{"formula": "Li2SnSTe2", "sg": "P3m1, #156", "xc": "MACE-MPA-0 (machine-learned potential)", "elastic constant C44 [GPa]": 11.77, "Poisson's ratio (Hill average)": 0.334, "longitudinal speed of sound in a polycrystal [km/s]": 2.806, "transverse speed of sound in a polycrystal [km/s]": 1.400, "elastic Debye temperature [K]": 161.7}
{"formula": "Ta4V3", "sg": "P6/mmm, #191", "xc": "PET-OMAD-S (machine-learned potential)", "elastic constant C44 [GPa]": 51.92, "Poisson's ratio (Hill average)": 0.361, "longitudinal speed of sound in a polycrystal [km/s]": 4.369, "transverse speed of sound in a polycrystal [km/s]": 2.040, "elastic Debye temperature [K]": 272.5}
{"formula": "Sr2LaTaO6", "sg": "R-3, #148", "case": "lattice fixed to that of Ba2LaTaO6", "xc": "MACE-MPA-0 (machine-learned potential)", "elastic constant C44 [GPa]": 43.80, "Poisson's ratio (Hill average)": 0.269, "longitudinal speed of sound in a polycrystal [km/s]": 5.108, "transverse speed of sound in a polycrystal [km/s]": 2.873, "elastic Debye temperature [K]": 373.0}
{"formula": "Fe3Co2Mn", "sg": "P-3m1, #164", "xc": "MACE-MPA-0 (machine-learned potential)", "elastic constant C44 [GPa]": 74.13, "Poisson's ratio (Hill average)": 0.281, "longitudinal speed of sound in a polycrystal [km/s]": 5.863, "transverse speed of sound in a polycrystal [km/s]": 3.237, "elastic Debye temperature [K]": 475.7}
{"formula": "B4NP3", "sg": "P3m1", "xc": "MACE-MPA-0 (machine-learned potential)", "elastic constant C44 [GPa]": 80.44, "Poisson's ratio (Hill average)": 0.261, "Vickers hardness (empirical estimate) [GPa]": 14.31, "longitudinal speed of sound in a polycrystal [km/s]": 9.868, "transverse speed of sound in a polycrystal [km/s]": 5.614, "elastic Debye temperature [K]": 852.1}
{"formula": "CsRbCdFeH6", "sg": "P3m1, #156", "xc": "PET-OMat-S (machine-learned potential)", "elastic constant C44 [GPa]": 8.47, "Poisson's ratio (Hill average)": 0.237, "longitudinal speed of sound in a polycrystal [km/s]": 3.200, "transverse speed of sound in a polycrystal [km/s]": 1.879, "elastic Debye temperature [K]": 240.4}
{"formula": "TiAg2", "sg": "P4/nmm, #129", "xc": "PBEsol", "elastic constant C44 [GPa]": 53.44, "Poisson's ratio (Hill average)": 0.362, "longitudinal speed of sound in a polycrystal [km/s]": 4.372, "transverse speed of sound in a polycrystal [km/s]": 2.032, "elastic Debye temperature [K]": 266.9}
{"formula": "Tl2MgF4", "sg": "I4/mmm", "xc": "HSEsol", "elastic constant C44 [GPa]": -0.94}
{"formula": "In3Ga3Sb4As2", "sg": "P3m1, #156", "xc": "PET-MAD-S 1.6+D3(BJ) (machine-learned potential)", "elastic constant C44 [GPa]": 21.27, "Poisson's ratio (Hill average)": 0.285, "Vickers hardness (empirical estimate) [GPa]": 3.845, "longitudinal speed of sound in a polycrystal [km/s]": 3.880, "transverse speed of sound in a polycrystal [km/s]": 2.128, "elastic Debye temperature [K]": 229.1}
{"formula": "LiIBr2", "sg": "R-3m, #166", "xc": "PBEsol", "elastic constant C44 [GPa]": -2.47}
{"formula": "ScTa2In4", "sg": "I4/mmm, #139", "xc": "PET-MAD-S 1.6 (machine-learned potential)", "elastic constant C44 [GPa]": 48.51, "Poisson's ratio (Hill average)": 0.275, "longitudinal speed of sound in a polycrystal [km/s]": 4.311, "transverse speed of sound in a polycrystal [km/s]": 2.402, "elastic Debye temperature [K]": 288.8}
{"formula": "BAl3Sb4", "sg": "P-4m2", "xc": "PBEsol", "elastic constant C44 [GPa]": 39.51, "Poisson's ratio (Hill average)": 0.274, "Vickers hardness (empirical estimate) [GPa]": 4.953, "longitudinal speed of sound in a polycrystal [km/s]": 4.798, "transverse speed of sound in a polycrystal [km/s]": 2.679, "elastic Debye temperature [K]": 298.6}